Calculated properties

Li2SmGdF8 (I-4) / DFT-r2SCAN / conventional cell volume (Z = 2): 299.3 Å³ / volume per atom: 12.47 Å³
SnGeO₂ (#99) / rVV10 / volume of the unit cell: 67.27 Å³ / number of formula units Z: 1
Mo3IrRhAl3 (P3m1) / DFT-r2SCAN / cell volume: 125.1 Å³ / number of atoms in the cell: 8
CuAl₃ (#221) / DFT (LDA) / volume of the unit cell: 56.96 Å³ / number of atoms in the cell: 4
MoRu (P-6m2) / DFT-PBEsol / unit-cell volume (Z = 1): 28.62 Å³
Cu₃FeGeS₅ (#1) / DFT-r2SCAN / cell volume V: 182.2 Å³ / number of formula units Z: 1
CdS (P63/mmc) / DFT-PBE / cell volume V: 84.79 Å³ / number of formula units Z: 2
NiSi₂Sb (#129) / r2SCAN+rVV10 / unit cell volume: 132.2 Å³ / number of atoms in the cell: 8
Y₂Zn₈InGa (#71) / PET-OMAD-S (machine-learned potential) / unit cell volume (24 atoms): 413.6 Å³
TiMoP (#31) / DFT-PBEsol / unit cell volume (Z = 4): 167.8 Å³
AgAl3P2Se2 (P-4m2) / PET-OMat-S (machine-learned potential) / unit cell volume: 183.9 Å³ / number of formula units Z: 1
HfZrO₄ (#50) / DFT-r2SCAN / cell volume V (12 atoms): 134.4 Å³ / volume per atom: 11.20 Å³
SnGe₃O₈ (#71) / DFT-PBEsol / volume of the conventional unit cell (24 atoms): 243.2 Å³
Ni₂AuIn (#123) / DFT-r2SCAN / unit-cell volume: 57.46 Å³ / number of atoms in the cell: 4
Cd₂RuZn₃ (#166) / r2SCAN+D3(BJ) / unit cell volume (hexagonal axes, Z = 3): 283.4 Å³
Ti₂OF₅ (#139) / DFT-r2SCAN / cell volume V: 230.2 Å³ / number of formula units Z: 2 / volume per atom: 14.39 Å³
PbHfSe₃ (#38) / DFT-HSE06 / cell volume V: 288.0 Å³ / number of formula units Z: 2 / volume per atom: 28.80 Å³
SrAu₂In (#166) / SevenNet-0 (machine-learned potential) / volume of the unit cell (hexagonal axes): 314.8 Å³ / number of formula units Z: 3
Th2Re3Mn (P63/mmc) / DFT-r2SCAN / volume of the unit cell: 236.3 Å³ / number of formula units Z: 2
Ni₃Sb (#221) / revTPSS / unit cell volume (Z = 1): 49.40 Å³
ZrTi2Ge (I-4) / DFT-r2SCAN / unit cell volume: 588.5 Å³ / number of formula units Z: 8 / volume per atom: 18.39 Å³
Y2Hf2O7 (P21) / DFT-r2SCAN / unit cell volume: 277.2 Å³ / number of atoms in the cell: 22
Al / r2SCAN+rVV10 / unit cell volume: 63.65 Å³ / number of atoms in the cell: 4
PbTaO₃ (#221) / DFT (LDA) / unit cell volume: 64.47 Å³ / number of atoms in the cell: 5
Hg₃MgSe₂Te₂ (#160) / DFT-r2SCAN / volume of the conventional unit cell (hexagonal axes): 763.1 Å³ / number of formula units Z: 3
Cd5BeS3Te3 (Cm) / SevenNet-l3i5+D3(BJ) (machine-learned potential) / cell volume V (24 atoms): 654.5 Å³ / volume per atom: 27.27 Å³
YScInN₃ (#44) / PET-OMat-S+D3(BJ) (machine-learned potential) / unit cell volume: 153.6 Å³ / number of formula units Z: 2
Cs3MoO3Br3 (R3) / DFT-HSE06 / unit cell volume (hexagonal axes, Z = 3): 948.3 Å³
BiNbO₄ (#60) / r2SCAN+rVV10 / conventional cell volume (24 atoms): 336.7 Å³
Al₅P₄Sb (#160) / r2SCAN+D3(BJ) / unit cell volume (hexagonal axes): 655.6 Å³ / number of formula units Z: 3 / volume per atom: 21.85 Å³
Ti2TaSi3 (Pmmm) / MACE-MPA-0 (machine-learned potential) / cell volume (6 atoms): 87.81 Å³
In₂CO (#122) / vdW-DF-cx / unit-cell volume: 267.4 Å³ / number of atoms in the cell: 16